DFT results

* Rb$_2$LiYF$_6$ (space group Fm$\bar{3}$m): N12 unit cell volume (Z = 4) 617.1 Å³
* W$_2$GaC (space group R$\bar{3}$m): DFT-HSE06 volume of the conventional unit cell (hexagonal axes) 157.6 Å³, number of atoms in the cell 12, volume per atom 13.14 Å³
* Al7W8ReO32 (space group P1): r2SCAN+U cell volume (Z = 1) 487.7 Å³
* La12In3Sn (space group P4/mmm): DFT-r2SCAN volume of the unit cell (Z = 1) 522.1 Å³
* D022 NbAl$_3$ (space group I4/mmm): DFT-PBEsol unit cell volume 125.5 Å³, number of atoms in the cell 8
* La$_2$CoNiO$_6$ (space group R$\bar{3}$): HISS volume of the conventional unit cell (hexagonal axes) 337.2 Å³, number of atoms in the cell 30, volume per atom 11.24 Å³
* AlB2-type ThAl$_2$: DFT-r2SCAN volume of the conventional unit cell (3 atoms) 70.34 Å³
* KLiZnTe$_2$ (space group I$\bar{4}$m2): DFT-r2SCAN volume of the conventional unit cell 287.0 Å³, number of atoms in the cell 10
* ZnSnAs$_2$ (space group R3m): DFT-HSE06 volume of the unit cell (hexagonal axes, 12 atoms) 306.5 Å³, volume per atom 25.54 Å³
* Ta2Te5Se3 (space group Pm): DFT-PBEsol cell volume 261.9 Å³, number of formula units Z 1
* Cs$_2$NpBr$_4$Cl$_2$ (space group C2/m): r2SCAN+U unit cell volume (18 atoms) 662.9 Å³, volume per atom 36.83 Å³
* Hf2TaTe6 (space group C2/m): BEEF-vdW cell volume (Z = 2) 568.5 Å³
* Ti2Co2RhIrAl2 (space group P-4m2): DFT-r2SCAN volume of the unit cell (Z = 1) 107.0 Å³, volume per atom 13.38 Å³
* C$_{12}$H$_{13}$NO$_4$ (space group P$\bar{1}$): r2SCAN+rVV10 unit cell volume 537.0 Å³, number of formula units Z 2, volume per atom 8.950 Å³
* BaSr$_3$S$_4$ (space group Cmmm): DFT-HSE06 unit-cell volume 462.0 Å³, number of atoms in the cell 16
* La$_4$Ti$_3$O$_{12}$ (space group R$\bar{3}$): DFT-r2SCAN unit cell volume (hexagonal axes, Z = 3) 702.8 Å³
* BaSiOTe$_2$ (space group P2$_1$2$_1$2$_1$): HSE06+D3 unit cell volume (Z = 4) 543.8 Å³
* Hf3ZrO8 (space group P-4m2): r2SCAN+rVV10 unit cell volume 131.0 Å³, number of formula units Z 1, volume per atom 10.92 Å³
* BaSrPtI (space group P2$_1$/m): PET-MAD-S 1.6 (machine-learned potential) cell volume (8 atoms) 278.2 Å³
* NbMo$_3$ (space group R$\bar{3}$m): DFT-r2SCAN unit cell volume (hexagonal axes, 12 atoms) 194.0 Å³, volume per atom 16.16 Å³
* K$_4$AgInH$_8$ (space group Cmmm): DFT-PBE unit cell volume 580.1 Å³, number of atoms in the cell 28
* HgZnO$_2$ (space group R$\bar{3}$m): r2SCAN+rVV10 volume of the conventional unit cell (hexagonal axes) 158.9 Å³, number of formula units Z 3
* La2YO2 (space group I4/mmm): HSEsol+SOC volume of the conventional unit cell (10 atoms) 285.8 Å³
* MnSeO$_3$F (space group P2$_1$/c): PBE+U volume of the conventional unit cell 323.8 Å³, number of atoms in the cell 24
* PbSn$_4$SeTe$_4$ (space group I4mm): DFT-HSE06 unit cell volume (Z = 2) 641.3 Å³
* CoBi$_3$ (space group P2$_1$/c): r2SCAN+rVV10 unit-cell volume 416.8 Å³, number of formula units Z 4
* Cd7ZnSe8 (space group P3m1): DFT-PBEsol volume of the conventional unit cell 440.1 Å³, number of formula units Z 1
* LaCuGe$_2$ (space group Cmcm): DFT-r2SCAN cell volume 322.2 Å³, number of formula units Z 4
* Ta4V9 (space group R-3m): DFT-r2SCAN volume of the unit cell (hexagonal axes, 39 atoms) 583.0 Å³
* PtNi$_5$ (space group P2/m): MACE-MPA-0 (machine-learned potential) conventional cell volume (Z = 1) 71.22 Å³
* BaIn$_2$Sb (space group P4mm): DFT-HSE06 unit cell volume (4 atoms) 136.0 Å³, volume per atom 33.99 Å³
* Hf5Ag3B (space group P63/mcm): r2SCAN+rVV10 unit-cell volume (Z = 2) 328.5 Å³